BaB2SiO6 (R-3, No. 148) by DFT-PBEsol -> static refractive index n(0) averaged over directions 1.791, ne − no -0.075
MgTi4GaN2 (P-6m2) by DFT-r2SCAN -> electric field gradient Vzz at Mg -1.80 ×10²¹ V/m², Mg quadrupolar asymmetry parameter ηQ 0.00, magnitude of e²qQ/h at the Mg site 8.65 MHz, highest Mg NQR frequency 2.60 MHz, electric field gradient Vzz at Ga -15.1 ×10²¹ V/m², Ga quadrupolar asymmetry parameter ηQ 0.00
C6H14Mn2N2O10P2 (P2_1/c, No. 14) by r²SCAN + spin-orbit coupling -> magnetocrystalline anisotropy constant 0.027 MJ/m³, MAE 0.027 meV per magnetic atom
BiRh3O6 (Cmmm, No. 65), T = 600 K by DFT-r2SCAN -> third-order force as a percentage of the second-order force for classical thermal displacements 18, percentage contribution of four-phonon processes to the scattering of heat-carrying phonons 13, percentage contribution of tunneling to thermal conductivity 4
Sr3CuMnO6 (C2/c) by r²SCAN+U and HSE06 -> low-frequency dielectric constant 12.6
ScRhIrGa (F-43m) by DFT-r2SCAN -> closest Rh–Ga contact distance 2.69 Å, closest Sc–Ir contact distance 2.69 Å
LaPtSi3 (I4mm) by DFT-r2SCAN -> ε1 at 633 nm 6.0, dielectric loss factor ε″ at 633 nm wavelength 22
CsV3F9 (P6/mmm, No. 191) by DFT-HSE06 -> computed energy gap for one spin direction 8.62 eV
H as an interstitial at the interface of Au(001) on InP(001), 1.43×10¹⁴ per cm² by DFT-HSE06 (remark: an idealized interface; the same calculation in r2SCAN failed its lab check on Si and Ge) -> interstitial site energy in the bulk-like region of InP, referenced to the main interfacial site 1.51 eV, energy of an interstitial at the interface relative to the main interface site 0.00 eV, energy of an interstitial in bulk Au relative to the main interface site 0.65 eV
YMnO4 (I41/amd) by r²SCAN+U -> shear elastic modulus 51.0 GPa, E 136 GPa, Poisson's ratio ν 0.33, crystallographic density Dx 4.40 g/cm³, K 132 GPa, elastic anisotropy index Aᵁ 2.5
Fe13Ir3 (P4/mmm) by DFT-r2SCAN -> computed energy gap 0.00 eV
Nb6SnSb (Amm2, No. 38) by DFT-r2SCAN (remark: metallic, and in good metals electrons carry most of the heat) -> ratio of bulk to shear moduli (K/G) 3.44, vl 5.06 km/s, shear sound velocity 2.32 km/s, Debye sound velocity vD 2.61 km/s, Debye temperature (ΘD) 293 K, minimal lattice thermal conductivity (k_min) 0.76 W/(m K)